Compound, Symmetry, Functional, Result
Mg1 Sc2 Ti1, "P4/mmm, tetragonal", hybrid DFT (HSE06), unit-cell volume (4 atoms) 88.73 Å³
Sc4Co4Zn3In, Amm2, DFT-PBE, volume of the conventional unit cell (24 atoms) 383.5 Å³
Hg2SSe, Pmmn, MACE-MPA-0 (machine-learned potential), conventional cell volume (8 atoms) 186.4 Å³; volume per atom 23.30 Å³
La6 N1 V1, "P21/m, monoclinic", DFT (r2SCAN), unit-cell volume (Z = 4) 993.3 Å³
Ba1 O8 Se2 Tl2, "R-3m, rhombohedral", hybrid DFT (HSE06), unit cell volume (hexagonal axes) 694.4 Å³; number of formula units Z 3
Hf1 Mg1 O5 Ti1, "C2/m, monoclinic", SevenNet-l3i5+D3(BJ) (machine-learned potential), volume of the conventional unit cell (32 atoms) 395.3 Å³
Pd1 Si1 Ti1, "F-43m, cubic", DFT-PBEsol, cell volume 196.2 Å³; number of atoms in the cell 12
Ba1 Cl4 Pd1, "Pbcn, orthorhombic", hybrid DFT (HSE06), volume of the conventional unit cell 674.2 Å³; number of formula units Z 4
Ca2 Ge1 Se4 Sn1, "P2/m, monoclinic", MACE-MPA-0 (machine-learned potential), volume of the conventional unit cell (8 atoms) 212.1 Å³
B5 Ga1 N5 P1, "Cm, monoclinic", PBE+D3(BJ), unit cell volume 287.0 Å³; number of formula units Z 2
Al1 K1 Te2, "I4/mcm, tetragonal", r2SCAN+rVV10, cell volume V 507.2 Å³; number of formula units Z 4; volume per atom 31.70 Å³
Ga3 Ni2 Ru1, "P4/mmm, tetragonal", hybrid DFT (HSE06), cell volume (6 atoms) 75.26 Å³